DFT results

Calculations on Ag₂CoV₂Te₆ (C2/m) with r²SCAN+rVV10 yield a states at Fermi level with spin-orbit coupling of 0.33 per eV per atom. With r2SCAN, we obtain for Sr₃Pd₂Au₂Ge₄ (Immm) a states at Fermi level with spin-orbit coupling of 0.53 per eV per atom. With r2SCAN, we obtain for Pd₆AlSb (P4/mmm) a states at Fermi level with spin-orbit coupling of 0.20 per eV per atom. Calculations on PtVS2 (P63/mmc) with r2SCAN yield a states at Fermi level with spin-orbit coupling of 0.33 per eV per atom and a cohesive energy with spin-orbit coupling of 4.72 eV/atom. With r2SCAN, we obtain for LaNbSn (P4/nmm) a states at Fermi level with spin-orbit coupling of 0.43 per eV per atom. With r2SCAN, we obtain for La₄Ni₃Pt (Pmm2) a states at Fermi level with spin-orbit coupling of 0.75 per eV per atom and a cohesive energy with spin-orbit coupling of 4.79 eV/atom. Calculations on Y₂IrPdGa₄ (Amm2) with r2SCAN yield a states at Fermi level with spin-orbit coupling of 0.49 per eV per atom. With r2SCAN, we obtain for Pd₈Ga₂Sn (C2/m) a states at Fermi level with spin-orbit coupling of 0.36 per eV per atom.